Calculated properties

| crystal | space group | functional | result |
|---|---|---|---|
| CaV2(P2O7)2 | P-1 | r²SCAN+U | electron mass (at 10° from [11−1]) 18 m_e |
| BaO6PtTe | P312, trigonal | r²SCAN | electron mass (in the ab plane) 1.4 m_e; electron mass (along c) 8.7 m_e |
| manganese tin oxide Mn3SnO8 | P6_3mc, hexagonal | r²SCAN+U | electron mass (in the ab plane) 1.4 m_e; electron mass (along c) 1.4 m_e |
| K2BaCeBr8 | Pmmm | r²SCAN+rVV10 | electron mass (along a) 6.1 m_e |